At the r2SCAN level, CaNi$_4$Ga$_8$ (I4/mmm) shows an elastic constant (C11) of 226 GPa, an elastic constant (C12) of 80.4 GPa, an elastic constant (C13) of 65.4 GPa, an elastic constant (C33) of 218 GPa, an elastic constant (C44) of 62.3 GPa and an elastic constant (C66) of 61.2 GPa.

According to r2SCAN, Ca$_5$MgZn$_2$ (I4/mcm) has a quadrupole coupling size (Zn) of 8.24 MHz and a highest NQR line (Zn) of 2.46 MHz.

At the HSE06 with r²SCAN's spin-orbit shift level, the CdI$_2$/PtTeSe vdW heterojunction shows a calculated lower sheet's gap of 1.13 eV and a calculated upper sheet's gap of 3.12 eV.

At the r²SCAN shifted to the HSE06 gap level, KLiCd$_3$O$_4$ (Cm) shows a refractive index at 589 nm (at 55° from a) of 2.24, a refractive index at 589 nm (along b) of 2.33 and a refractive index at 589 nm (at 12° from c) of 2.34.

According to r2SCAN, Ba$_4$SeSH$_4$ (Cmmm) has a mean electron effective mass of 0.52 m_e.

According to HSEsol, Cs$_2$KMoBrF$_5$ (I4mm) has a net magnetic moment of 0.3 μB/atom.

At the r²SCAN+U level, Mg$_2$FeV$_3$O$_{11}$ (P$\bar{1}$) shows a field gradient Vzz (Fe) of 5.10 ×10²¹ V/m² and a field gradient's asymmetry (Fe) of 0.55.

According to r2SCAN, Zr$_5$FeSb$_3$ (P6$_3$/mcm) has a log moment slope with log volume of 1.02 and a hydrostatic bulk modulus of 119 GPa.

According to r2SCAN, CoPSe (Pbca) has an elastic constant (C11) of 349 GPa, an elastic constant (C12) of 44.3 GPa, an elastic constant (C13) of 46.9 GPa, an elastic constant (C22) of 317 GPa, an elastic constant (C23) of 41.1 GPa and an elastic constant (C33) of 310 GPa.

According to r²SCAN+U, RbLiPuO$_3$ (P2$_1$/m) has a site moments (Pu) of 3.50 μB.

According to PBEsol, CsRbAgSb (P2$_1$/m) (remark: doubtful) has a static dielectric constant of 12.

According to r²SCAN+rVV10 shifted to the HSE06 gap, PuHfBr$_6$ (C2/m) has an electronic permittivity of 19.2, a refractive index at 589 nm of 1.95, a birefringence at long wavelengths of 4.785, a birefringence at 589 nm of 0.422, an onset of direct absorption at 1 per μm of 0.32 eV and a calculated onset above band gap of 0.00 eV.

At the vdW-DF2 level, Mn$_3$NbZn$_8$ (P3m1) (P = 10 GPa) shows a calculated band gap of 0.0 eV.

According to r²SCAN+rVV10, Pr (0001) (P6$_3$/mmc) on CaZnF$_4$ (112) (I4$_1$/a) has a shortest distance across of 2.48 Å and an interface dipole of 0.31 eV.

At the r2SCAN level, Ag$_2$Se (Pnma) shows a hydrostatic bulk modulus of 61.8 GPa.

At the r²SCAN+rVV10 level, SrCaPCl (P3m1) shows a field gradient Vzz (Sr) of 1.79 ×10²¹ V/m², a field gradient's asymmetry (Sr) of 0.00, a quadrupole coupling size (Sr) of 13.2 MHz, a highest NQR line (Sr) of 2.20 MHz, a field gradient Vzz (Ca) of 0.96 ×10²¹ V/m² and a field gradient's asymmetry (Ca) of 0.00.

At the r2SCAN level, CrPd$_3$ (I4/mmm) (P = 2.5 GPa) shows a net magnetic moment of 0.8 μB/atom.

According to r²SCAN + SOC, La$_4$Bi$_2$O$_9$ (P1) has a valence spin splitting of 15 meV, a valence spin splitting coefficient α of 0.14 eV Å and a conduction spin splitting of 71 meV.

According to r²SCAN+rVV10 shifted to the HSE06 gap, Sr$_4$P$_2$O (Cmce) has a refractive index at 589 nm (along a) of 3.02, a refractive index at 589 nm (along b) of 2.69 and a refractive index at 589 nm (along c) of 3.07.

At the r²SCAN with HSE06 band edges level, vanadium substituting for Ca in orthorhombic inverse perovskite Ca$_3$SiO (Pnma) (4c position, (x, y, z) = (-0.0, 0.25, 0.04), growth chemical potentials minimizing the defect's E$_{form}$) shows a formation energy with Fermi level at valence band top (charge +1) of 2.23 eV, a formation energy with Fermi level at valence band top (charge 0) of 1.96 eV and a formation energy with Fermi level at valence band top (charge -1) of 2.87 eV.

At the r2SCAN level, MgZn2Ga7 (Cmmm) shows a field gradient Vzz (Mg) of 0.23 ×10²¹ V/m², a field gradient's asymmetry (Mg) of 0.83, a quadrupole coupling size (Mg) of 1.09 MHz, a highest NQR line (Mg) of 0.297 MHz, a field gradient Vzz (Zn) of 2.63 ×10²¹ V/m² and a field gradient's asymmetry (Zn) of 0.08.

At the r²SCAN+D4 level, GeSiAs2 (R3m) shows a net magnetic moment of 0.0 μB/atom.

At the r²SCAN+rVV10 level, CuDy3Se7Sn (P63) shows a bulk modulus of 59 GPa.

According to r2SCAN, HfCoPdGa (F$\bar{4}$3m) has a states at Fermi level with spin-orbit coupling of 0.33 per eV per atom.